With r2SCAN, we obtain for tetragonal Sr$_2$InSi$_2$ (P4/mbm) a Re(ε) at 633 nm of 4.8 and an imaginary dielectric function ε$_2$(633 nm) of 18. With r2SCAN, we obtain for monoclinic BaIrO$_3$ (C2/m) a Re(ε) at 633 nm of 3.5 and an imaginary dielectric function ε$_2$(633 nm) of 0.95. Calculations on monoclinic Ag$_8$InSn$_2$ (C2/m) with r2SCAN yield a Re(ε) at 633 nm of -12 and an imaginary dielectric function ε$_2$(633 nm) of 19. With r2SCAN, we obtain for tetragonal ScZrPt$_6$ (P4/mmm) a Re(ε) at 633 nm of 17 and an imaginary dielectric function ε$_2$(633 nm) of 39. With r2SCAN+rVV10, we obtain for trigonal Ni$_2$AsSe$_3$ (P$\bar{3}$m1) a Re(ε) at 633 nm of -6.8 and an imaginary dielectric function ε$_2$(633 nm) of 23. With r2SCAN, we obtain for monoclinic CuAg$_6$ (C2/m) a Re(ε) at 633 nm of -16 and an imaginary dielectric function ε$_2$(633 nm) of 1.4. Calculations on orthorhombic CaRu$_2$SiC (Cmcm) with r2SCAN yield a Re(ε) at 633 nm of 0.66 and an imaginary dielectric function ε$_2$(633 nm) of 12. With r2SCAN, we obtain for tetragonal YAgO (P4/nmm) a Re(ε) at 633 nm of -0.37 and an imaginary dielectric function ε$_2$(633 nm) of 6.9. With r2SCAN, we obtain for tetragonal ZrRhCu$_2$ (I$\bar{4}$m2) a Re(ε) at 633 nm of 12 and an imaginary dielectric function ε$_2$(633 nm) of 28. With r2SCAN, we obtain for Zr2PTe (P63/mmc) a Re(ε) at 633 nm of 1.9 and an imaginary dielectric function ε$_2$(633 nm) of 10. With r2SCAN+rVV10, we obtain for Sn5SbTe4 (I4/m) a Re(ε) at 633 nm of -29 and an imaginary dielectric function ε$_2$(633 nm) of 37. With r2SCAN, we obtain for tetragonal SrRhPdSi$_2$ (I$\bar{4}$m2) a Re(ε) at 633 nm of -4.3 and an imaginary dielectric function ε$_2$(633 nm) of 9.8.